First-principles data

r2SCAN + spin-orbit coupling gives Y2CI2 in P-3m1, trigonal a spin-splitting energy ΔE (VB) of 0.00 meV, a coefficient α of the SOC-induced valence-band spin splitting of 0.00 eV Å, a CB spin splitting of 0.00 meV and a coefficient α of the linear-in-k spin splitting in the conduction band of 0.00 eV Å.